- Zr3HfAl8 [P3m1]: DFT (PBEsol) conventional cell volume 206.7 Å³, number of atoms in the cell 12, volume per atom 17.23 Å³
- Ta2CSi [Pmc21]: PET-MAD-S 1.6 (machine-learned potential) volume of the unit cell 114.4 Å³, number of atoms in the cell 8, volume per atom 14.30 Å³
- corundum-type Mg4Nb2O9: HSE06 hybrid DFT cell volume V (Z = 2) 321.6 Å³, volume per atom 10.72 Å³
- PbSnO3 [P4mm]: DFT-LDA cell volume (Z = 1) 68.36 Å³, volume per atom 13.67 Å³
- hafnium silicate (HfSiO4) [I41/amd]: DFT (PBEsol) unit cell volume 256.6 Å³, number of formula units Z 4
- B4P2AsSb [Cm]: DFT (PBE) unit cell volume 221.9 Å³, number of atoms in the cell 16
- YSc2MgGa4 [R-3m]: r2SCAN meta-GGA volume of the conventional unit cell (hexagonal axes) 474.0 Å³, number of atoms in the cell 24
- Ga2AsN [P-4m2]: DFT (PBE) volume of the unit cell (Z = 1) 69.49 Å³
- GeNbSe6 [P-1]: r2SCAN+rVV10 unit-cell volume 374.2 Å³, number of atoms in the cell 16
- Cu2Ga2Se3S [C2]: r2SCAN meta-GGA cell volume 335.4 Å³, number of formula units Z 2
- aluminum arsenide (AlAs): PET-MAD-S 1.6 (machine-learned potential) cell volume 183.4 Å³, number of atoms in the cell 8, volume per atom 22.93 Å³
- indium vanadate (InVO4) [Pnma]: r2SCAN+rVV10 unit-cell volume 325.0 Å³, number of atoms in the cell 24, volume per atom 13.54 Å³
- Co5Ni4Al11 [R-3m]: r2SCAN meta-GGA volume of the conventional unit cell (hexagonal axes) 742.8 Å³, number of formula units Z 3, volume per atom 12.38 Å³
- CsCl-type LaHg [Pm-3m]: MACE-MPA-0 (machine-learned potential) volume of the unit cell 60.25 Å³, number of atoms in the cell 2
- BaSr2CaPd [P4/mmm]: MS-PBEl unit cell volume 228.7 Å³, number of formula units Z 1
- La2MgScNi4Ga4 [C2/m]: r2SCAN meta-GGA volume of the conventional unit cell (Z = 2) 437.8 Å³
- LaAlGa2O6 [R-3]: r2SCAN meta-GGA conventional cell volume (hexagonal axes) 373.2 Å³, number of atoms in the cell 30
- AuInSn [F-43m]: DFT (PBEsol) volume of the unit cell 287.7 Å³, number of formula units Z 4
- LiP3S2 [P-3m1]: r2SCAN meta-GGA volume of the conventional unit cell 93.66 Å³, number of formula units Z 1
- LaIr2 [Fd-3m]: DFT (PBEsol) unit cell volume 446.0 Å³, number of atoms in the cell 24
- Ga3AsS2 [Immm]: DFT (PBEsol) unit-cell volume 212.6 Å³, number of formula units Z 2
- AlGa3N4 [P-43m]: PBE+D3 unit-cell volume 92.90 Å³, number of atoms in the cell 8
- PtCu3 [P-6m2]: DFT (PBEsol) unit cell volume 50.20 Å³, number of atoms in the cell 4
- NiMoAl10 [P312]: AM05 volume of the unit cell (Z = 1) 177.9 Å³, volume per atom 14.83 Å³